formula; symmetry; functional; unit cell volume [Å³]; number of formula units Z
trigonal Ca4Zn2As2Te3; P-3m1, #164; HSE06 hybrid DFT; 297.4; 1